r2SCAN gives NaBC4O8 (Cmcm) a constant-volume heat capacity (Cv, 50 K) of 42 J/(mol K), a constant-volume heat capacity (Cv, 100 K) of 88 J/(mol K), a constant-volume heat capacity (Cv, 200 K) of 147 J/(mol K), a constant-volume heat capacity (Cv, 298 K) of 192 J/(mol K), a constant-volume heat capacity (Cv, 600 K) of 272 J/(mol K) and a constant-volume heat capacity (Cv, 1000 K) of 314 J/(mol K).
r²SCAN+rVV10 gives monoclinic PaLa2Cs2Se6 (C2/m) a constant-volume heat capacity (Cv, 50 K) of 140 J/(mol K), a constant-volume heat capacity (Cv, 100 K) of 222 J/(mol K), a constant-volume heat capacity (Cv, 200 K) of 260 J/(mol K), a constant-volume heat capacity (Cv, 298 K) of 267 J/(mol K), a constant-volume heat capacity (Cv, 600 K) of 273 J/(mol K) and a constant-volume heat capacity (Cv, 1000 K) of 274 J/(mol K).
r²SCAN+rVV10 gives RbSnSe2S (P-1) a constant-volume heat capacity (Cv, 50 K) of 57.5 J/(mol K), a constant-volume heat capacity (Cv, 100 K) of 90.0 J/(mol K), a constant-volume heat capacity (Cv, 200 K) of 112.5 J/(mol K), a constant-volume heat capacity (Cv, 298 K) of 118.5 J/(mol K), a constant-volume heat capacity (Cv, 600 K) of 123.0 J/(mol K) and a constant-volume heat capacity (Cv, 1000 K) of 124.0 J/(mol K).
r2SCAN gives tetragonal TiCu4Se4 (I-42m) a constant-volume heat capacity (Cv, 50 K) of 74.7 J/(mol K), a constant-volume heat capacity (Cv, 100 K) of 148.5 J/(mol K), a constant-volume heat capacity (Cv, 200 K) of 198.0 J/(mol K), a constant-volume heat capacity (Cv, 298 K) of 211.5 J/(mol K), a constant-volume heat capacity (Cv, 600 K) of 221.4 J/(mol K) and a constant-volume heat capacity (Cv, 1000 K) of 223.2 J/(mol K).
r2SCAN gives Sr2LaCu2GaO7 (Ima2) a constant-volume heat capacity (Cv, 50 K) of 51 J/(mol K), a constant-volume heat capacity (Cv, 100 K) of 134 J/(mol K), a constant-volume heat capacity (Cv, 200 K) of 229 J/(mol K), a constant-volume heat capacity (Cv, 298 K) of 270 J/(mol K), a constant-volume heat capacity (Cv, 600 K) of 308 J/(mol K) and a constant-volume heat capacity (Cv, 1000 K) of 318 J/(mol K).
r2SCAN gives NiCr5S8 (P2/m) a constant-volume heat capacity (Cv, 50 K) of 42 J/(mol K), a constant-volume heat capacity (Cv, 100 K) of 151 J/(mol K), a constant-volume heat capacity (Cv, 200 K) of 272 J/(mol K), a constant-volume heat capacity (Cv, 298 K) of 309 J/(mol K), a constant-volume heat capacity (Cv, 600 K) of 339 J/(mol K) and a constant-volume heat capacity (Cv, 1000 K) of 346 J/(mol K).
r²SCAN+rVV10 predicts that monoclinic Bi2Pb3S6 (C2/m) has a constant-volume heat capacity (Cv, 50 K) of 122 J/(mol K), a constant-volume heat capacity (Cv, 100 K) of 200 J/(mol K), a constant-volume heat capacity (Cv, 200 K) of 250 J/(mol K), a constant-volume heat capacity (Cv, 298 K) of 263 J/(mol K), a constant-volume heat capacity (Cv, 600 K) of 272 J/(mol K) and a constant-volume heat capacity (Cv, 1000 K) of 273 J/(mol K).
r2SCAN predicts that Bi3(TeO6)(BO3) (P63) has a constant-volume heat capacity (Cv, 50 K) of 63 J/(mol K), a constant-volume heat capacity (Cv, 100 K) of 129 J/(mol K), a constant-volume heat capacity (Cv, 200 K) of 213 J/(mol K), a constant-volume heat capacity (Cv, 298 K) of 260 J/(mol K), a constant-volume heat capacity (Cv, 600 K) of 318 J/(mol K) and a constant-volume heat capacity (Cv, 1000 K) of 336 J/(mol K).
r2SCAN gives orthorhombic InB4O7 (Pmn21) a constant-volume heat capacity (Cv, 50 K) of 17 J/(mol K), a constant-volume heat capacity (Cv, 100 K) of 44 J/(mol K), a constant-volume heat capacity (Cv, 200 K) of 102 J/(mol K), a constant-volume heat capacity (Cv, 298 K) of 154 J/(mol K), a constant-volume heat capacity (Cv, 600 K) of 240 J/(mol K) and a constant-volume heat capacity (Cv, 1000 K) of 275 J/(mol K).
r2SCAN gives Be2Cr Laves phase a constant-volume heat capacity (Cv, 50 K) of 1.8 J/(mol K), a constant-volume heat capacity (Cv, 100 K) of 12.6 J/(mol K), a constant-volume heat capacity (Cv, 200 K) of 36.0 J/(mol K), a constant-volume heat capacity (Cv, 298 K) of 51.3 J/(mol K), a constant-volume heat capacity (Cv, 600 K) of 67.5 J/(mol K) and a constant-volume heat capacity (Cv, 1000 K) of 72.0 J/(mol K).
r²SCAN+U gives trigonal CoYTeO6 (P-31c) a constant-volume heat capacity (Cv, 50 K) of 17.1 J/(mol K), a constant-volume heat capacity (Cv, 100 K) of 54.0 J/(mol K), a constant-volume heat capacity (Cv, 200 K) of 118.8 J/(mol K), a constant-volume heat capacity (Cv, 298 K) of 159.3 J/(mol K), a constant-volume heat capacity (Cv, 600 K) of 204.3 J/(mol K) and a constant-volume heat capacity (Cv, 1000 K) of 216.9 J/(mol K).
r2SCAN predicts that orthorhombic HfNaCsO3 (Cmcm) has a constant-volume heat capacity (Cv, 50 K) of 36.6 J/(mol K), a constant-volume heat capacity (Cv, 100 K) of 71.4 J/(mol K), a constant-volume heat capacity (Cv, 200 K) of 108.6 J/(mol K), a constant-volume heat capacity (Cv, 298 K) of 125.4 J/(mol K), a constant-volume heat capacity (Cv, 600 K) of 142.2 J/(mol K) and a constant-volume heat capacity (Cv, 1000 K) of 147.0 J/(mol K).
r2SCAN predicts that hexagonal ZrSrSi3O9 (P-6c2) has a constant-volume heat capacity (Cv, 50 K) of 36 J/(mol K), a constant-volume heat capacity (Cv, 100 K) of 94 J/(mol K), a constant-volume heat capacity (Cv, 200 K) of 178 J/(mol K), a constant-volume heat capacity (Cv, 298 K) of 230 J/(mol K), a constant-volume heat capacity (Cv, 600 K) of 304 J/(mol K) and a constant-volume heat capacity (Cv, 1000 K) of 330 J/(mol K).
r²SCAN+rVV10 gives tetragonal In2SeS2 (I41md) a constant-volume heat capacity (Cv, 50 K) of 45.0 J/(mol K), a constant-volume heat capacity (Cv, 100 K) of 75.5 J/(mol K), a constant-volume heat capacity (Cv, 200 K) of 106.0 J/(mol K), a constant-volume heat capacity (Cv, 298 K) of 115.5 J/(mol K), a constant-volume heat capacity (Cv, 600 K) of 122.0 J/(mol K) and a constant-volume heat capacity (Cv, 1000 K) of 124.0 J/(mol K).
r²SCAN+rVV10 gives trigonal CdHgSe2 (P3m1) a constant-volume heat capacity (Cv, 50 K) of 49.2 J/(mol K), a constant-volume heat capacity (Cv, 100 K) of 77.6 J/(mol K), a constant-volume heat capacity (Cv, 200 K) of 93.2 J/(mol K), a constant-volume heat capacity (Cv, 298 K) of 96.8 J/(mol K), a constant-volume heat capacity (Cv, 600 K) of 98.8 J/(mol K) and a constant-volume heat capacity (Cv, 1000 K) of 99.6 J/(mol K).
r2SCAN predicts that tetragonal Co2LaGe2 (I4/mmm) has a constant-volume heat capacity (Cv, 50 K) of 34.0 J/(mol K), a constant-volume heat capacity (Cv, 100 K) of 78.0 J/(mol K), a constant-volume heat capacity (Cv, 200 K) of 109.0 J/(mol K), a constant-volume heat capacity (Cv, 298 K) of 117.0 J/(mol K), a constant-volume heat capacity (Cv, 600 K) of 123.0 J/(mol K) and a constant-volume heat capacity (Cv, 1000 K) of 124.0 J/(mol K).